La2(C4O4)(SO4)2·4H2O (P21/c) / r2SCAN+rVV10 / energy above the hull (EAH) 90 meV per atom / cohesive energy per atom 5.02 eV atom⁻¹ / calculated density 3.22 g/cm³
Hg2BrCl (I4mm) / r2SCAN+rVV10 / energy above the hull (EAH) 3 meV per atom / cohesive energy per atom 1.68 eV atom⁻¹ / calculated density 7.55 g/cm³ / formation energy per atom including spin-orbit coupling -0.603 eV atom⁻¹
RaSnTeO6 (P312) / r2SCAN meta-GGA / energy above the hull (EAH) 0.0 meV per atom / cohesive energy per atom 4.60 eV atom⁻¹ / calculated density 6.34 g/cm³ / formation energy per atom including spin-orbit coupling -1.913 eV atom⁻¹
CaFeOSe (Cmc21) / r2SCAN meta-GGA / energy above the hull (EAH) 45 meV per atom / cohesive energy per atom 4.86 eV atom⁻¹ / calculated density 4.22 g/cm³
C6H8Mn3O10P2 (P21/c) / r2SCAN+rVV10 / energy above the hull (EAH) 125 meV per atom / cohesive energy per atom 5.02 eV atom⁻¹ / calculated density 2.31 g/cm³
Rb2CoRh2S4 (Fmmm) / r2SCAN meta-GGA / energy above the hull (EAH) 0.0 meV per atom / cohesive energy per atom 4.06 eV atom⁻¹ / calculated density 4.44 g/cm³
Ba4TeS3 (Cmmm) / r2SCAN+rVV10 / energy above the hull (EAH) 41 meV per atom / cohesive energy per atom 4.90 eV atom⁻¹ / calculated density 4.56 g/cm³ / formation energy per atom including spin-orbit coupling -2.322 eV atom⁻¹
Tb3Si2O6Cl5 (C2/m) / r2SCAN meta-GGA (remark: 4f levels left out) / energy above the hull (EAH) 0.0 meV per atom / calculated density 4.27 g/cm³